DFT results

* BaCaOS in P6₃mc, no. 186: HSE06 hybrid DFT volume of the conventional unit cell 207.2 Å³, number of atoms in the cell 8